Computed values

Crystal	Symmetry	Method	Result
NaLiBe2P2	P-3m1	MACE-MPA-0+D3(BJ) (machine-learned potential)	volume of the conventional unit cell 87.85 Å³; number of formula units Z 1; volume per atom 14.64 Å³
tetragonal Sc2Si2Sr	#99	PET-OMAD-S+D3(BJ) (machine-learned potential)	cell volume 147.4 Å³; number of atoms in the cell 5; volume per atom 29.47 Å³
Tl2CeS3	C2/m	r2SCAN+rVV10	cell volume 659.5 Å³; number of formula units Z 4; volume per atom 27.48 Å³
rock-salt YTe	Fm-3m	PBE	volume of the conventional unit cell 234.7 Å³; number of atoms in the cell 8; volume per atom 29.34 Å³
monoclinic C2H6Hg	#14	r2SCAN+D3(BJ)	unit cell volume 377.5 Å³; number of formula units Z 4; volume per atom 10.49 Å³
hexagonal FeS4Ta	#187	PBE+D3(BJ)	unit cell volume 103.6 Å³; number of formula units Z 1; volume per atom 17.26 Å³
rhombohedral Fe2Ir3	#166	r2SCAN	unit cell volume (hexagonal axes, 15 atoms) 202.7 Å³; volume per atom 13.51 Å³
GeSi2	I-4m2	GFN1-xTB (tight binding)	unit-cell volume (12 atoms) 272.9 Å³; volume per atom 22.74 Å³
LiMg2Ge	Fm-3m	r2SCAN	conventional cell volume 297.8 Å³; number of formula units Z 4
cubic BaCaFeSe6Sr	#216	HSE06	conventional cell volume (40 atoms) 1106 Å³
triclinic C2In3	#2	r2SCAN	unit cell volume (Z = 16) 1635 Å³; volume per atom 20.44 Å³
cubic AuI6Rb2Sc	#225	r2SCAN+rVV10	unit cell volume (Z = 4) 1585 Å³; volume per atom 39.63 Å³